Simulation summary

vdW-DF-cx predicts that BaSrBi10 in C2/m, No. 12 has a mean density of states in a window of roughly ±0.4 eV centred on EF of 0.521 states/eV per atom.